First-principles data

cubic Al1 Hf1 Ni1 Zn1 in No. 216 / r²SCAN / total DOS at the Fermi energy calculated with SOC 0.34 per eV per atom / E_coh with spin-orbit coupling 4.35 eV per atom